First-principles data

| Formula | Space group | Method | Result |
|---|---|---|---|
| Ag2 Mg1 Sc1 | P4/mmm, tetragonal | DFT (r2SCAN) | mean Bader charge on scandium atoms 1.55 e; mean Bader charge on magnesium atoms 1.53 e; mean Bader charge on silver atoms -1.54 e |
| Br8 Pb1 Sn3 | R3̄m, rhombohedral | r²SCAN+rVV10 | mean Bader charge on lead atoms 1.19 e; mean Bader charge on tin atoms 1.19 e; mean Bader charge on bromine atoms -0.59 e |